Simulation summary

With r²SCAN, we obtain for ZnAl2Se4 (I-4) (600 K) a lattice thermal conductivity κL in the a direction of 4.1 W/(m·K), a lattice thermal conductivity κl in the b direction of 4.1 W/(m·K) and a phonon thermal conductivity parallel to c of 5.0 W/(m·K). Calculations on La6MoO12 (R-3) with r²SCAN yield a single-crystal elastic constant C11 of 203 GPa, a single-crystal elastic constant C12 of 105 GPa, a single-crystal elastic constant C13 of 86.6 GPa, a single-crystal elastic constant C33 of 212 GPa, a single-crystal elastic constant C44 of 53.8 GPa and a single-crystal elastic constant C14 of -0.2 GPa. Calculations on ordered In0.75Ga0.25Sb0.5As0.5 (P3m1) with PBEsol0 (remark: doubtful: the k-mesh, or the interpolation on it, may be too coarse) yield a calculated minimum direct band gap of 0.521 eV. With r²SCAN+U, we obtain for the (010) surface of TaWO4 (Cmmm) (ending in O over TaWO2) a surface energy γ of 0.99 J/m2. Calculations on NaSr2InI6 (R3) with r²SCAN yield a cell volume per atom of 45.3 Å³ per atom. Calculations on ZrPdCuAl (P-3m1) with r²SCAN yield a σ_abs/V for a small spherical nanoparticle in water at λ = 400–700 nm of 12 μm²/μm³ and a σ_abs/V for a small spherical nanoparticle in water at λ = 700–1350 nm of 6.6 μm²/μm³. Calculations on ordered Si0.5Sn0.5 (C2/c) with HSE yield a Sn–neighbour distance averaged over the 4 closest atoms of 2.705 Å. With r²SCAN, we obtain for Na2Er2B2TeO10 (P21/c) (600 K) a size of cubic forces relative to harmonic forces in per cent for classical thermal motion of 20, a 100 × τ_4ph⁻¹/τ_total⁻¹ for heat-carrying modes of 16 and a percentage of lattice thermal conductivity from wave-like tunnelling of 26. Calculations on the vacancy-F pair (V_O–F_O) in α-Al2O3 (R-3c) with r²SCAN yield a lowest total energy found for defects 3.79 Å apart minus that of the nearest pair in the +3 charge state of 0.32 eV, a lowest total energy found for defects 3.96 Å apart minus that of the nearest pair in the +3 charge state of -0.12 eV and a lowest total energy found for defects 4.34 Å apart minus that of the nearest pair in the +3 charge state of -0.01 eV. Calculations on WC-type ZrS (P-6m2) (+1% biaxial strain in the (10-10) plane) with PET-OMAD-S (machine-learned potential) (remark: without LO-TO splitting) yield a top zone-centre optical mode of 323 1/cm. With HSE, we obtain for Mg30CoTiO32 (P4/mmm) a calculated bandgap of 2.38 eV. With r²SCAN, we obtain for YRuZn4 (F-43m) a shear modulus of 63.9 GPa, an elastic modulus (E) of 163 GPa, a Poisson's ratio σ of 0.28, a density of 8.11 g/cm³, a modulus of hydrostatic compression of 122 GPa and an elastic anisotropy index Aᵁ of 0.00.